Task: estimate the r2SCAN+U result for MgNi2AsO6 (P1, triclinic) (at 600 K).
Answer: phonon frequency below which 50% of the heat is carried 96 cm^-1 and phonon frequency below which 90% of the heat is carried 197 cm^-1

Task: estimate the PBEsol result for Nb6InSn (Pm-3, cubic).
Answer: incompressibility 172 GPa

Task: estimate the r²SCAN result for MgScTa (I4mm, tetragonal).
Answer: stiffness matrix element C13 41.10 GPa, stiffness matrix element C33 138.4 GPa, stiffness matrix element C44 52.25 GPa, Poisson's ratio (Hill) 0.292, polycrystalline longitudinal sound velocity 4.389 km s⁻¹ and transverse sound velocity v_t of the polycrystalline aggregate 2.380 km s⁻¹

Task: estimate the r2SCAN+rVV10 result for NaSr2Cd2Sb3 (Pnma, orthorhombic).
Answer: ⟨q_Bader⟩(Na) 0.84 e, ⟨q_Bader⟩(Sr) 1.40 e, ⟨q_Bader⟩(Cd) 0.12 e and ⟨q_Bader⟩(Sb) -1.30 e

Q: What does r²SCAN give for the Si-N pair (Si_{Hf}–N_{O}) in m-hafnium dioxide (remark: N_O–Si_Hf(+5) can rearrange into a lower defect)?
A: The binding energy (positive if bound) for N_{O}^{4+} + Si_{Hf}^{+} -> (N_{O}–Si_{Hf})^{5+} is 2.22 eV.

Q: What does r²SCAN give for YZr4N6 (Cmcm)?
A: The atomic volume is 12.8 Å^3/atom.

Q: What does r2SCAN+D3(BJ) give for orthorhombic antimony(III) selenide (-3% biaxial strain in the (100) plane, other dimensions held)?
A: The strain energy is 15.13 meV/atom and the direction-averaged in-plane stress σ_ip (positive for tension) is -3.172 GPa.

Task: estimate the PBEsol result for Hf5In (P4/mmm, tetragonal).
Answer: lowest zone-centre optic mode frequency (negative when imaginary) 70.82 cm^-1

Q: What does r²SCAN give for Fe4CuZn5 (P4/mmm, tetragonal)?
A: The first-neighbor distance r(Cu–Cu) is 2.55 Å, the first-neighbor distance r(Fe–Fe) is 2.55 Å and the first-neighbor distance r(Zn–Zn) is 2.55 Å.

Q: What does r2SCAN+rVV10 give for Tl2MnNp2S6 (C2/m, monoclinic)?
A: The effective mass of electrons is 18.00 m0.

Task: estimate the r²SCAN result for a neutral Bi vacancy in Bi5Ru2O12 (C2/m, monoclinic) (site 4i at 0.31 0 0.15, Bi-rich).
Answer: unrelaxed defect formation energy 6.51 eV and total magnetic moment change ΔM 0.8 Bohr magnetons

Q: What does r²SCAN give for La2AgGa3 (Cm, monoclinic)?
A: The crystallographic density D_x is 7.075 g/cm3, the average nearest-neighbour interatomic distance is 2.811 Å, the lattice parameter a is 10.79 Å, the unit-cell edge length b is 4.681 Å, the c-axis length is 7.716 Å and the ∠(a, c) of the conventional cell is 134.2 deg.

Q: What does r2SCAN+rVV10 give for glassy Ge47Se28Te25 (remark: a learned potential made the glass)?
A: The mass density ρ_m is 5.16 g/cm3.

Task: estimate the r2SCAN shifted to the HSE06 gap result for Ba3LuB9O18 (P6_3/m, hexagonal).
Answer: static refractive index n(0) 1.67, clamped-ion dielectric permittivity ε(∞) 2.79, real part of the complex refractive index at 589 nm 1.68, long-wavelength Δn 0.082, birefringence value (Δn) at λ = 589 nm 0.085 and reciprocal dispersive power 70

Q: What does r²SCAN give for tetragonal rutile stannic oxide (+2.25% shear strain between [110] and [001])?
A: The strain energy is 1.913 meV/atom and the shearing stress is 2.250 GPa.

Q: What does vdW-DF3-opt2 give for Ti2RhAl8 (P4/mmm, tetragonal)?
A: The electronic DOS in a window of about ±0.4 eV centered on the Fermi energy is 0.459 states/eV per atom.